compound; symmetry; functional; λ_ep (r2SCAN)
Ac3Os; P6322; linear response in r2SCAN; 0.47